Calculated properties

Q: What does DFT (PBE) give for phi-AgIn2 (+3.6% biaxial strain in the (100) plane, other dimensions held)?
A: The average DOS within approximately ±0.2 eV of the Fermi level is 0.438 states/eV per atom and the direction-averaged in-plane stress σip (positive for tension) is 3.160 GPa.

Q: What does DFT (PBE) give for Hf (hafnium) [Fm-3m]?
A: The average DOS within approximately ±0.2 eV of the Fermi level is 1.497 states/eV per atom, the average Fermi velocity is 4.432 10⁵ m/s and the energy relative to hcp is 70.93 meV atom⁻¹.

Task: estimate the revPBE result for Cr3Si-type V3Pt.
Answer: average DOS within approximately ±0.2 eV of the Fermi level 1.375 states/eV per atom

Task: estimate the DFT (PBEsol) result for InAlSi [F-43m].
Answer: average DOS within approximately ±0.2 eV of the Fermi level 0.236 states/eV per atom, average Fermi velocity 9.713 10⁵ m/s, elastic stiffness constant C11 58.35 GPa, elastic stiffness constant C12 58.70 GPa and elastic stiffness constant C44 -5.70 GPa

Q: What does WC give for LaB6 (lanthanum hexaboride) [Pm-3m] (+3% uniaxial strain along [001])?
A: The average DOS within approximately ±0.2 eV of the Fermi level is 0.137 states/eV per atom.

Q: What does DFT (PBEsol) give for AgCuTi2 [P3m1] (on the lattice of AgCuAl2)?
A: The average DOS within approximately ±0.2 eV of the Fermi level is 0.806 states/eV per atom, the average Fermi velocity is 2.043 10⁵ m/s, the Drude ħω_p (rms average over x, y and z) is 2.274 eV, the in-plane Drude plasma frequency is 2.325 eV, the c-axis Drude plasma frequency is 2.169 eV and the direction-averaged ρλ is 22.04 10⁻¹⁶ Ω m².

Task: estimate the optB88-vdW result for ZrMoC [I4_1md] (on the lattice of TiMoC).
Answer: average DOS within approximately ±0.2 eV of the Fermi level 0.545 states/eV per atom

Task: estimate the DFT (PBEsol) result for L12 Ni3Ge (remark: doubtful).
Answer: average DOS within approximately ±0.2 eV of the Fermi level 0.476 states/eV per atom

Task: estimate the LDA (VWN) result for ScNi [Pm-3m] (at 4 GPa).
Answer: average DOS within approximately ±0.2 eV of the Fermi level 0.627 states/eV per atom and average Fermi velocity 6.240 10⁵ m/s

Task: estimate the DFT (PBE) result for B2 MgY.
Answer: average DOS within approximately ±0.2 eV of the Fermi level 1.282 states/eV per atom and average Fermi velocity 3.078 10⁵ m/s

Task: estimate the LDA (VWN) result for PdCo5 [P-6m2].
Answer: average DOS within approximately ±0.2 eV of the Fermi level 0.950 states/eV per atom, spin polarization near EF -63.46 % and highest spin moment of any atom 1.764 Bohr magnetons

Task: estimate the DFT (PBE) result for HgS (mercury sulfide) [P6_3/mmc].
Answer: average DOS within approximately ±0.2 eV of the Fermi level 0.216 states/eV per atom and average Fermi velocity 4.213 10⁵ m/s